{"compound": "HoRu3B2", "space_group": "No. 191", "method": "DFT-r2SCAN", "enthalpy of formation [eV atom⁻¹]": -0.5}
{"compound": "ScCo2Si2", "space_group": "I4/mmm", "method": "DFT-PBEsol", "enthalpy of formation [eV atom⁻¹]": -0.9}
{"compound": "FeCo5Ga2", "space_group": "I4/mmm", "method": "r2SCAN+rVV10", "enthalpy of formation [eV atom⁻¹]": -0.1}
{"compound": "Ti6RuAlC4", "space_group": "P-6m2", "method": "rev-vdW-DF2", "remark": "doubtful: it includes the strain energy of another functional's geometry", "enthalpy of formation [eV atom⁻¹]": -0.8}